With rVV10, we obtain for a neutral I-on-Cl antisite in ZrI2Cl (Amm2) (32-atom cell) a near-Fermi-level density of states (DOS, window half-width ≈ 0.4 eV) of 0.596 states/eV per atom.
With DFT (r2SCAN), we obtain for BaLaTe₂ (P4/mmm) a near-Fermi-level density of states (DOS, window half-width ≈ 0.4 eV) of 0.568 states/eV per atom.
With hybrid DFT (HSE06), we obtain for bismuth incorporated on the antimony sublattice (Bi_Sb) in ordered AlAs₀.₅Sb₀.₅ (R3̄m) (site fraction 1/13) a near-Fermi-level density of states (DOS, window half-width ≈ 0.4 eV) of 0.280 states/eV per atom.
With DFT (r2SCAN), we obtain for Sr3Pt4Ga7 (P-1) a near-Fermi-level density of states (DOS, window half-width ≈ 0.4 eV) of 0.398 states/eV per atom.
With WC+SOC, we obtain for Au (Fm3̄m) a near-Fermi-level density of states (DOS, window half-width ≈ 0.4 eV) of 0.302 states/eV per atom.
Calculations on Hf₂TiSnTe₆S₂ (P2/m) with hybrid DFT (HSE06) yield a near-Fermi-level density of states (DOS, window half-width ≈ 0.4 eV) of 0.184 states/eV per atom.
Calculations on Ir₃CuAl₄ (I4/mmm) (I4/mmm-ordered, unlike-pair fraction 50%) with DFT (LDA) yield a near-Fermi-level density of states (DOS, window half-width ≈ 0.4 eV) of 0.257 states/eV per atom.
With DFT (PBEsol), we obtain for ScNbMnFe (P4₂/mmc) a near-Fermi-level density of states (DOS, window half-width ≈ 0.4 eV) of 1.023 states/eV per atom, a spin polarisation near the Fermi level of -24.54 %, a highest spin moment of any atom of 0.359 μB and a ΔE relative to the F4̄3m configuration of 12.68 meV per atom.